When Cs2LiCdBr5 (Cmc21) is calculated with r2SCAN+rVV10, the electric field gradient V_zz at Li is 0.081 ×10²¹ V/m², the lithium electric field gradient (EFG) asymmetry parameter is 0.83, the size of the Li NMR quadrupolar coupling C_Q is 0.078 MHz, the position of the highest-frequency peak in the lithium NQR spectrum is 0.043 MHz, the electric field gradient V_zz at Cd is -7.40 ×10²¹ V/m² and the cadmium electric field gradient (EFG) asymmetry parameter is 0.58.